CsCl-type CaHg (Pm-3m) / optB88-vdW / formation energy: -0.6 eV atom⁻¹ [experimental value: formation enthalpy -114 kJ/mol (298 K, Knudsen effusion mass spectrometry)]
monoclinic HgCdTe2 (P2), 2:2 superlattice / DFT-PBE (remark: doubtful: the gap is so narrow that the bands may be inverted) / hole effective mass (harmonic mean over directions): 0.506 mₑ
hexagonal NiRh3 (P-6m2) / DFT-PBEsol / bulk modulus: 274 GPa
CaYAgS3 (R3m) / an independent-particle absorption spectrum (r²SCAN, shifted to HSE06's gap) / ε_∞ (IPA): 5.55 / long-wavelength birefringence in the independent-particle approximation: 0.020 / long-wavelength refractive index (IPA): 2.36 / spread in the absorption edge across light polarizations: 0.09 eV / computed optical absorption edge minus bandgap: 0.81 eV
monoclinic Ir2W (P21/m), (010)-oriented surface / learned potential, on a structure that it relaxed and DFT didn't / nitrogen adatom adsorption energy E_ad predicted by an ML potential on its own relaxed structure: -1.22 eV / oxygen adatom adsorption energy E_ad predicted by an ML potential on its own relaxed structure: -1.09 eV / E_ads(N) − E_ads(O) (MLIP relaxation and energies): -0.13 eV
CoRh2Zn (Fm-3m), double counting: fixed, kelvin: 1200 / PBEsol+DMFT at 1200 K with a fixed double counting / magnetic-ion contribution to the states at the poorer edge of the DMFT gap (0 if there is no gap or a wide band sets it): 0.0 %
Li4PH (I41/a) / DFT-PBEsol / bulk modulus: 31 GPa
tetragonal Li2CAs2 (I4/mmm) / PET-OMat-S (machine-learned potential) (remark: doubtful: the cell is unstable against strain in DFT) / G_Hill: 4.61 GPa / VRH-averaged elastic modulus E: 12.78 GPa / stiffness matrix element C11: 33.42 GPa / stiffness matrix element C12: 9.90 GPa / stiffness matrix element C13: 15.66 GPa / stiffness matrix element C33: 21.15 GPa
monoclinic SiIBr2 (C2/m) / r²SCAN+D4 / calculated density: 3.47 g/cm^3 / energy relative to competing phases: 12 meV atom⁻¹
rhombohedral Rb2O6IBr (R3m), neutral O self-interstitial (O_i), relative to the pure elements, supercell of 30 atoms / DFT-PBEsol / formation energy E_f: 1.4 eV
monoclinic BiSbSeTe2 (P2/m), isolated sheet, 2-layer slab / PET-OMat-S+D3(BJ) (machine-learned potential) / energy of cleavage: 0.4 J/m^2
Sc2VIr5B2 (P4/mbm) / DFT-r2SCAN / net magnetic moment μ: 0.0 μB per atom
B2 CuPd / DFT-PBEsol / bulk modulus: 185 GPa
trigonal AlScN2 (P3m1), same cell size and shape as ScGaN2 / DFT-PBEsol / hole effective mass (harmonic mean over directions): 2.929 mₑ
MgTe (P63/mmc) / DFT-HSE06 / computed band gap: 1.3 eV [experimental value: MgTe (phase not stated): band gap 3.5 eV (approximate)]
trigonal Ta2PbO6 (P-31m) / DFT (LDA) / lowest optical phonon frequency at Γ (imaginary shown as negative): 21.12 1/cm